Simulation summary

* Nd3RuO7 (Amm2, orthorhombic): DFT (r2SCAN) nearest neighbours (Ru–O) 1.92 Å, nearest neighbours (Nd–O) 2.28 Å
* Pd4AuAl (C2/m, monoclinic): DFT (r2SCAN) nearest neighbours (Pd–Al) 2.64 Å, nearest neighbours (Au–Al) 2.72 Å
* Rb3MnSc3S8 (R-3m, rhombohedral): r2SCAN+rVV10 nearest neighbours (Mn–S) 2.43 Å, nearest neighbours (Sc–S) 2.57 Å, nearest neighbours (Rb–S) 3.24 Å
* LiSr3SbO6 (R-3c, rhombohedral): DFT (r2SCAN) nearest neighbours (Sb–O) 2.00 Å, nearest neighbours (Li–O) 2.29 Å, nearest neighbours (Sr–O) 2.46 Å